PBEsol predicts that AlGa2N3 in I-4m2, tetragonal has a lowest optical phonon at the zone centre (negative if imaginary) of 172.4 cm⁻¹, a mean lattice thermal conductivity at 300 K of 115.8 W/(m K), a lattice thermal conductivity across the c axis at 300 K of 133.5 W/(m K) and a mean lattice thermal conductivity at 300 K with a single isotope of each element of 126.3 W/(m K).
r²SCAN predicts that BeB12C2 in R-3m (no spin) has a density of 2.43 g/cm³, a cohesive energy of 6.25 eV/atom and a states at Fermi level of 0.20 per eV per atom.
r²SCAN predicts that Pt2RhMg in Cmmm, orthorhombic has a mean interband ε2 from 800 to 2500 nm of 43.
r²SCAN + SOC gives valence-band holes in In3AgAs2S2 in P-4m2, tetragonal (remark: The undoped crystal's own electrons and holes change the coefficient by 10 μV/K or more up to 10¹⁸ per cm³ at 300 K, up to 10¹⁹ at 600 K and up to 10²⁰ at 900 K, and the second set's often at heavier doping and lower temperature too. Those values, of which some even have their sign reversed, hang on the gap, and on giving electrons and holes the same relaxation time. r2SCAN usually makes a gap too narrow) a highest power factor over relaxation time (300 K) of 9.3 ×10¹⁰ W/(m K² s), a highest power factor over relaxation time (600 K) of 24 ×10¹⁰ W/(m K² s) and a highest power factor over relaxation time (900 K) of 40 ×10¹⁰ W/(m K² s).